Computed values

Within r2SCAN+rVV10, spinel Y2MgTe4 is found to have a mass density of 4.86 g/cm³, a ΔE vs. competing phases of 12 meV/atom and an atomization energy per atom of 4.42 eV per atom.